Computed values

Compound & Symmetry & Method & Remark & Result \\
\hline
Hf$_3$Te$_2$ & I4/mmm & r2SCAN+D4 & - & conventional cell volume (Z = 2) 251.8 Å³ \\
Zn6In2N & Fm-3m & DFT-r2SCAN & - & cell volume V (Z = 4) 564.6 Å³ \\
Bi$_2$Ni$_2$Sr$_3$BaO$_{12}$ & P$\bar{4}$m2 & PET-OMAD-S (machine-learned potential) & - & cell volume 258.6 Å³; number of formula units Z 1 \\
ZnCa$_2$Si$_3$ & P$\bar{6}$m2 & DFT-r2SCAN & - & unit cell volume (6 atoms) 124.9 Å³ \\
BaCuFeO3 & Pna21 & r2SCAN+U & - & cell volume (24 atoms) 437.5 Å³; volume per atom 18.23 Å³ \\
ordered Ga$_{0.25}$Sc$_{0.75}$N & P4/mmm & DFT-PBE & - & cell volume V 89.46 Å³; number of atoms in the cell 8; volume per atom 11.18 Å³ \\
CsTlHgF6 & P312 & r2SCAN+rVV10 & - & volume of the unit cell (9 atoms) 194.0 Å³ \\
Rh6PtAl & C2/m & DFT-r2SCAN & - & unit cell volume 222.2 Å³; number of formula units Z 2 \\
Mg$_3$SrS$_4$ & Cmmm & PBEsol+D3 & - & conventional cell volume (16 atoms) 312.7 Å³ \\
Ra2YNbO6 & Fm-3m & DFT-r2SCAN & - & volume of the unit cell 623.2 Å³; number of atoms in the cell 40 \\
PtCo$_6$Rh & P$\bar{6}$m2 & DFT-r2SCAN & - & unit cell volume 94.51 Å³; number of atoms in the cell 8 \\
HgCdTe$_2$ & Cm & DFT-r2SCAN & - & cell volume 849.1 Å³; number of formula units Z 6; volume per atom 35.38 Å³ \\
L12 AgCu$_3$ & Pm$\bar{3}$m & DFT-r2SCAN & - & unit-cell volume 51.77 Å³; number of atoms in the cell 4 \\
U$_3$Tl$_4$O$_{11}$ & C2/m & DFT-r2SCAN & - & cell volume V (36 atoms) 652.7 Å³; volume per atom 18.13 Å³ \\
Nb$_3$Zr & Cmmm & ADP (force field) & doubtful: it relaxed to a cell whose proportions differ from the given one's by over 8% & cell volume V (Z = 2) 151.5 Å³ \\
Cr$_2$MgSe$_4$ & Fd$\bar{3}$m & SevenNet-l3i5 (machine-learned potential) & - & volume of the unit cell 1246 Å³; number of formula units Z 8 \\
Ca2BiSbO6 & R-3 & mBEEF & - & cell volume V (hexagonal axes, 30 atoms) 427.7 Å³ \\
Sn$_2$Ge$_2$C & Cm & PET-OMAD-S (machine-learned potential) & - & volume of the conventional unit cell (20 atoms) 428.4 Å³ \\
GeSi2C2Sn & Cm & PET-OMat-S (machine-learned potential) & - & volume of the unit cell 184.7 Å³; number of formula units Z 2 \\
RhNi$_2$O$_4$ & Imma & DFT-r2SCAN & - & conventional cell volume 287.0 Å³; number of formula units Z 4 \\
MoNbPd4 & Pmmm & DFT-r2SCAN & - & unit cell volume (Z = 1) 91.06 Å³ \\
ordered Sn$_{0.8}$Ge$_{0.2}$S & I4 & DFT-r2SCAN & - & unit cell volume 483.2 Å³; number of atoms in the cell 20 \\
Ru$_3$Pt$_2$ZnO$_{12}$ & Cmm2 & DFT-r2SCAN & - & unit cell volume 383.8 Å³; number of atoms in the cell 36 \\
HfOsAs & P-62m & DFT-r2SCAN & - & unit cell volume (9 atoms) 146.2 Å³; volume per atom 16.25 Å³ \\
InAgCs$_2$I$_6$ double perovskite & - & DFT-r2SCAN & - & unit cell volume 1688 Å³; number of formula units Z 4 \\
BiCdS$_2$Br & C2/m & AM05 & - & volume of the conventional unit cell (Z = 4) 496.5 Å³; volume per atom 24.83 Å³ \\
ordered W$_{0.6}$Mo$_{0.4}$ & I4/mmm & DFT-PBEsol & - & volume of the conventional unit cell 155.7 Å³; number of atoms in the cell 10 \\
Mg2NiCd & Fm-3m & SCAN & - & unit cell volume 264.9 Å³; number of formula units Z 4 \\
Pb$_2$Si$_3$C$_3$Sn$_2$ & R3m & DFT (LDA) & - & unit-cell volume (hexagonal axes, Z = 3) 538.4 Å³ \\
Ca2GaSe & Cmcm & DFT-r2SCAN & - & volume of the unit cell 420.0 Å³; number of formula units Z 4 \\
Zn$_2$Cd$_2$MgO$_5$ & Imm2 & DFT-r2SCAN & - & unit cell volume (20 atoms) 268.7 Å³ \\
Sn$_2$CuAu & P3m1 & LAK & - & unit cell volume (12 atoms) 266.3 Å³ \\